DFT results

| compound | space group | theory | calculated band gap [eV] |
|---|---|---|---|
| (NH4)2SrFe(CN)6 | P21/c | HSE | 5.91 |